Computed values

We ran HSEsol on InMg6Se7Te7Zn7 (R3) and found that its cell volume V (hexagonal axes) is 4605 Å³ and its number of atoms in the cell is 168.
When CuTiZn (P6_3/mmc) is calculated with MACE-MPA-0 (machine-learned potential), the conventional cell volume is 86.33 Å³, the number of atoms in the cell is 6 and the volume per atom is 14.39 Å³.
We ran PET-OMat-S (machine-learned potential) on Ge4HfPt4Zr2 (Immm) and found that its cell volume is 384.3 Å³ and its number of formula units Z is 2.
When Sc3ZrN4 (Cmmm) is calculated with r²SCAN, the unit cell volume (16 atoms) is 184.5 Å³.
We ran PET-OMat-S (machine-learned potential) on W3Mo5N8 (P-3m1) and found that its cell volume V is 162.8 Å³ and its number of atoms in the cell is 16.
We ran r²SCAN on Ag2Au2CaSr (C2/m) and found that its unit-cell volume is 291.6 Å³ and its number of atoms in the cell is 12.
When downeyite (O2Se) is calculated with vdW-DF3-opt2, the unit-cell volume (24 atoms) is 349.9 Å³.
When Cl2Cs2PdRb2Te2 (Cmmm) is calculated with r²SCAN+rVV10, the volume of the conventional unit cell is 652.7 Å³ and the number of atoms in the cell is 18.
When CuGa7Al7BiAs16 (C2) is calculated with HSE, the volume of the conventional unit cell (Z = 2) is 1493 Å³.
We ran EAM (force field) on Co3Ni2Pd2 (C2/m) and found that its volume of the conventional unit cell (Z = 2) is 172.3 Å³.
We ran GGA-PBE on AlInN2 (R-3m) and found that its unit-cell volume (hexagonal axes) is 130.0 Å³ and its number of formula units Z is 3.
When 3C-CSi (F-43m) is calculated with AM05, the volume of the unit cell (8 atoms) is 82.60 Å³.